Calculated properties

Calculations on MnPt5 (P4/mmm) with DFT (r2SCAN) (remark: not the ground state) yield a unit-cell volume (6 atoms) of 90.86 Å³. With PBEsol+D3(BJ), we obtain for Mg2AsN3 (Cmc2_1, #36) a unit-cell volume (24 atoms) of 283.0 Å³. With DFT (r2SCAN), we obtain for CdHg2Te3 (P-3m1) a unit-cell volume (Z = 1) of 169.6 Å³. Calculations on NbSnF6 (P4_2/nmc, #137) with r²SCAN+rVV10 yield a unit-cell volume (32 atoms) of 439.7 Å³. With hybrid DFT (HSE06), we obtain for ZnGaAlHfN4 (I-4) a unit-cell volume (16 atoms) of 194.1 Å³ and a volume per atom of 12.13 Å³. With DFT (r2SCAN), we obtain for AgCd (R3) a unit-cell volume (hexagonal axes) of 1146 Å³ and a number of atoms in the cell of 60. Calculations on 2H-cuprous ferrite (P6_3/mmc, #194) with DFT-PBE yield a unit-cell volume of 92.88 Å³, a number of atoms in the cell of 8 and a volume per atom of 11.61 Å³. With DFT (r2SCAN), we obtain for Hg7MnO2 (C2/m, #12) a unit-cell volume (Z = 4) of 820.0 Å³.